Computed values

r2SCAN+rVV10 gives Li3InO3 (P1) a G of 64 GPa and a tensile modulus of 161 GPa.
DFT (r2SCAN) predicts that Ag_i in amorphous Al40O60 (averaged over sites, Fermi level at top of valence band, silver in equilibrium with its fcc metal) (remark: the same calculation in HSE06 failed its lab check; a learned potential made the glass) has a ΔE_f (charge state +3) of 1.04 eV, a ΔE_f (charge state +2) of 0.17 eV, a ΔE_f (charge state +1) of -0.07 eV, a ΔE_f (charge state 0) of 3.40 eV and a ΔE_f (charge state -1) of 6.67 eV.
SevenNet-l3i5 (machine-learned potential) gives SrZrO2S (P4mm) a modulus of rigidity (Hill average) of 36.68 GPa, a Young's modulus (Voigt–Reuss–Hill average) of 96.99 GPa, a second-order elastic constant C11 of 184.5 GPa, a second-order elastic constant C12 of 64.33 GPa, a second-order elastic constant C13 of 68.73 GPa and a second-order elastic constant C33 of 92.79 GPa.
DFT (r2SCAN) gives Pd4Cu3In2 (No. 12) a density of states at the Fermi level of 0.32 per eV per atom.
DFT (r2SCAN) gives the (111) surface of Co2GaAl (Fm-3m) (ending in half a plane of Co over Ga) a work function Φ of 4.52 eV.
DFT (r2SCAN) predicts that TiRuZn (I4mm) has a bulk modulus B of 175 GPa.
DFT (r2SCAN) predicts that MoCrAs3 (No. 12) has a volume dependence of the magnetic moment, ∂ln m/∂ln V of 1.51 and a hydrostatic bulk modulus of 90.0 GPa.
r2SCAN shifted to the HSE06 gap + SOC predicts that cotunnite (PbCl2) (No. 62) has a refractive index n_a at 589 nm of 2.34, a RI at 589 nm (along b) of 2.42 and an index of refraction along c at a wavelength of 589 nm of 2.34. In the lab, it shows a refractive index of 2.199 (298 K).
DFT (r2SCAN) predicts that MoPt2-type CrNi2 has a Cr 3d partial density of states at the Fermi level per eV per Cr atom of 0.88 and a Ni 3d partial density of states at the Fermi level per eV per Ni atom of 0.84.
hybrid DFT (HSE06) predicts that Co2F5 (No. 2) has a calculated minimum vertical gap between the valence and conduction bands of 3.01 eV.
r2SCAN+rVV10 with HSE06 band edges gives Al(100) [Fm-3m]/PtP2(100) [Pa-3] (remark: this method failed a lab check: a barrier's change between two metals on one substrate) an E_c − E_F at the interface of 0.984 eV and an E_F − E_v at the interface of 0.774 eV.
DFT (r2SCAN) gives ZrMo5 (C2/m) a density of states at the Fermi level of 0.49 per eV per atom.
r2SCAN+rVV10 gives CaEuI4 (P2/m) a layer exfoliation energy of 10.1 meV/Å², an exfoliation energy E_exf of 61 meV atom⁻¹, an ionization potential of the 2D sheet of 4.23 eV and a single-layer electron affinity of 2.98 eV.
DFT (r2SCAN) predicts that a Hf3GeO8(101) slab (No. 121) (top layer O, then Hf, from the bulk band edges) has an E_vac − E_CBM of 1.69 eV.
DFT (r2SCAN) predicts that Ba2Zn3Ga4Ge (No. 115) has a Ba 5d partial density of states at the Fermi level per eV per Ba atom of 0.40, a Zn 3d partial density of states at the Fermi level per eV per Zn atom of 0.011, a Ga 4s partial density of states at the Fermi level per eV per Ga atom of 0.038, a Ga 4p partial density of states at the Fermi level per eV per Ga atom of 0.43, a Ge 4s partial density of states at the Fermi level per eV per Ge atom of 0.056 and a Ge 4p partial density of states at the Fermi level per eV per Ge atom of 0.21.
vdW-DF-C09 predicts that AuCd5 (P-62m) has a lowest zone-centre optic mode frequency (negative when imaginary) of 69.79 cm-1.
DFT (r2SCAN) gives RbMgAlH6 (No. 74) a conduction-band density-of-states effective mass of 0.46 m_0, an effective conduction band density of states (300 K) of 7.8e+18 per cm³, an energy separation to the next conduction band of 1.10 eV, a hole effective mass m_h* of 1.1 m_0, a valence-band density-of-states effective mass of 1.4 m_0 and a 300 K effective density of valence-band states N_V of 4e+19 per cm³.
DFT (r2SCAN) gives Ba6Zn5In (No. 65) a real part of the dielectric constant at a wavelength of 633 nm of -5.4 and a dielectric loss factor ε″ at 633 nm wavelength of 14.
r2SCAN+U predicts that Ra6PuO8 (No. 225) has an energy above the convex hull of 35 meV atom⁻¹ and a mass density of 8.15 g/cm3.
DFT (r2SCAN) predicts that TmIrSn (No. 189) has a phonon energy ħω below which 50% of the resistivity ρ(77 K) arises of 7.4 meV.
r2SCAN+rVV10 and r2SCAN gives MoO2Br2 (Cc) an average LO phonon energy of 64 meV.
r2SCAN+rVV10 predicts that Cmcm ZrTe5(010) on Pmn21 Ag3PSe4(010) has a shortest film–substrate distance of 3.23 Å and an interface dipole potential step ΔV of -0.174 eV.
DFT (r2SCAN) predicts that Na2Ti3O7 (No. 11) has a maximum phonon frequency of 955 cm-1, a maximum ω_LO(Γ) of 955 cm-1, a mean vibrational frequency of 358 cm-1, a Debye temperature θ_D from the average phonon frequency of 687 K, a width of the widest forbidden frequency range between phonon bands of 12 cm-1 and a vibrational energy at 0 K of 66.6 meV atom⁻¹.
r2SCAN+rVV10 gives Si2Se3 (No. 167) a ΔH_f of -0.43 eV atom⁻¹.
revTPSS predicts that cubic NbC has a G_iso of 214 GPa, a polycrystalline Young's modulus E of 523 GPa, an orientation-averaged Poisson's ratio of 0.221, a second-order elastic constant C11 of 710 GPa, a second-order elastic constant C12 of 114 GPa and a second-order elastic constant C13 of 114 GPa. When it is measured, the shear modulus is 200 GPa (cubic, 293 K), the Young's modulus is 580 GPa, the Poisson's ratio is 0.21 (fcc), the C11 is 620 GPa (rock salt, single crystal) and the C12 is 200 GPa (rock salt, single crystal).
DFT (r2SCAN) predicts that Ag5SbS4 (No. 71) has an energy above the convex hull of 107 meV atom⁻¹, an atomization energy per atom of 2.95 eV atom⁻¹, a mass density of 6.24 g/cm3 and a formation energy with SOC of -0.078 eV atom⁻¹. Experiment gives Ag5SbS4 (stephanite, Cmc21) a density of 6.173 g/cm³ (synthetic crystals, specific gravity).
DFT (r2SCAN) gives Li on Zn's site next to a vacancy of Zn in InGaZnO4 (P2/m) (an ordered alloy) a metastable E(-1/-2) - E_VBM of 0.47 eV.
HSE06 + SOC predicts that the In0.4375Ga0.5625P0.1875Sb0.8125/In0.75Ga0.25As0.5625Sb0.4375 interface, pseudomorphic on In0.1875Ga0.8125Sb(001) has a CBO (In0.75Ga0.25As0.5625Sb0.4375 relative to In0.4375Ga0.5625P0.1875Sb0.8125) of -0.394 eV, a VBO (In0.4375Ga0.5625P0.1875Sb0.8125 relative to In0.75Ga0.25As0.5625Sb0.4375) of 0.188 eV, a calculated band gap of In0.4375Ga0.5625P0.1875Sb0.8125 of 0.325 eV and a calculated band gap of In0.75Ga0.25As0.5625Sb0.4375 of 0.119 eV.
DFT (r2SCAN) predicts that a Nd2CuAlO6(11-3) slab (No. 14) has a surface energy γ of 1.39 J m-2.
DFT (r2SCAN) gives ScTi2AuN (No. 123) a plasma frequency of 2.36 eV, an rms electron group velocity at E_F of 3.44 ×10⁵ m/s, a ρ_0 × λ of 32.7 ×10⁻¹⁶ Ω m², a lowest free-carrier plasma energy of 1.88 eV, a maximum plasma frequency of 2.56 eV and a ρ_0λ along the best axis of 27.9 ×10⁻¹⁶ Ω m².
PET-MAD-S 1.6 (machine-learned potential) gives B4NPSb2 (R3m) a volume of 13.7 Å³ per atom.
DFT (r2SCAN) gives Mg3Pd2 (R-3) a CIELAB lightness of 88, a CIE 1976 a* coordinate of -1, a yellowness (b*) of 9 and a chroma (C*_ab) of 9.